Calculations on BaIrIn2 (space group Cmcm) with r2SCAN meta-GGA yield a volume of the unit cell (Z = 4) of 420.9 Å³.
With PET-OMAD-S (machine-learned potential), we obtain for wurtzite BN a unit cell volume (Z = 2) of 23.50 Å³.
With r2SCAN meta-GGA, we obtain for Ca2Rh3Ir3B4 (space group P2/m, monoclinic) a cell volume V (Z = 1) of 157.7 Å³ and a volume per atom of 13.14 Å³.
With MACE-MPA-0 (machine-learned potential), we obtain for CoPt5 (space group P4/mmm) a unit cell volume (Z = 1) of 90.13 Å³ and a volume per atom of 15.02 Å³.
Calculations on V2O(BO3) (space group P21/c, monoclinic) with r²SCAN+U yield a unit cell volume of 273.8 Å³ and a number of atoms in the cell of 28.
With r²SCAN+rVV10, we obtain for Ag2ZrBr6 (space group R-3, rhombohedral) a conventional cell volume (hexagonal axes, 27 atoms) of 764.4 Å³.
With DFT (PBEsol), we obtain for Ag2CdSiSTe3 (space group Cm, monoclinic) a volume of the unit cell (Z = 2) of 446.9 Å³.
With vdW-DF-cx, we obtain for La2RhI2 (space group P-3m1, trigonal) a cell volume (Z = 1) of 168.5 Å³.
Calculations on zinc-blende CdS (space group F-43m, cubic) with MS2 yield a cell volume of 203.2 Å³, a number of atoms in the cell of 8 and a volume per atom of 25.40 Å³.
With r2SCAN meta-GGA, we obtain for Cd2SnGeP4 (space group I-4, tetragonal) a unit cell volume of 383.5 Å³ and a number of formula units Z of 2.
Calculations on K2Si2O5 (space group Cc, monoclinic) with PET-MAD (a learned potential that was trained on r²SCAN), at its own relaxed structure and not DFT's yield a unit-cell volume of 1650 Å³ and a number of atoms in the cell of 108.
Calculations on Hf4S7Cl (space group P3m1) with r²SCAN+rVV10 yield a unit cell volume (Z = 1) of 266.3 Å³.